We ran r2SCAN+rVV10 on HfB2 (10-11) (P6/mmm) on a ScNbO4 (010) (P2/c) substrate and found that its shortest distance across is 1.45 Å and its interface dipole is 0.44 eV. When Au5In4Ge (space group P1) is calculated with r²SCAN, the volume is 21 Å³ per atom. We ran r2SCAN+rVV10 on Sr5Sn2P6 (space group Pbam) (at 300 K) and found that its median speed (heat carriers along the worst direction) is 2.1 km/s and its median lifetime (heat carriers along the worst direction) is 17 ps. We ran r²SCAN on beta-MoGe2 (space group I4/mmm) (at 300 K) and found that its median free path (heat carriers) is 24 nm, its median speed (heat carriers) is 2.7 km/s and its median lifetime (heat carriers) is 11 ps. We ran r2SCAN + SOC on TeSe2 (space group P21) (remark: The undoped crystal's own electrons and holes change the coefficient by 10 μV/K or more up to 10¹⁸ per cm³ at 900 K, and the second set's often at heavier doping and lower temperature too. Those values hang on the gap, and on giving electrons and holes the same relaxation time. r2SCAN usually makes a gap too narrow. HSE06 gives these bands a gap of 1.25 eV) and found that its undoped Seebeck coefficient (best conducting, 600 K) is 299 μV/K, its undoped Seebeck coefficient (best conducting, 900 K) is 220 μV/K, its undoped Seebeck coefficient (second, 900 K) is 51 μV/K, its undoped Seebeck coefficient (third, 600 K) is 267 μV/K and its undoped Seebeck coefficient (third, 900 K) is 195 μV/K. We ran r²SCAN on NaSr2MnH6 (space group Fm-3m) and found that its electrons per atom (filled shells, Mn 3d) is 6.4, its band centre from the valence band top (filled shells, Mn 3d) is -0.49 eV, its electrons per atom (filled shells, H 1s) is 1.5 and its band centre from the valence band top (filled shells, H 1s) is -4.29 eV. When IrGaB (space group Cmcm) is calculated with r²SCAN, the reflectance (450 nm) is 44 %, the reflectance (550 nm) is 45 %, the reflectance (633 nm) is 46 % and the reflectance (650 nm) is 46 %. When Mg4PdGa3 (space group Pmm2) is calculated with r²SCAN, the permittivity at 633 nm (ε1) is -17 and the permittivity at 633 nm (ε2) is 32. We ran PBEsol + SOC on LaPt2B (space group P6222) and found that its plasma energy (a) is 2.2 eV and its plasma energy (c) is 3.0 eV. We ran r²SCAN on La2MnCo3As4 (space group P-4m2) and found that its log moment slope with log volume is 0.89 and its hydrostatic bulk modulus is 99.1 GPa. We ran r²SCAN on Sc11Mg9Pd4 (space group Cmmm) and found that its net moment is 0.0 μB per atom. When SrMnO2I (space group Cmcm) (at T = 300 K) is calculated with r2SCAN+U, the frequency below which heat is carried in 100 nm grains (50%) is 141 cm-1 and the frequency below which heat is carried in 100 nm grains (90%) is 357 cm-1.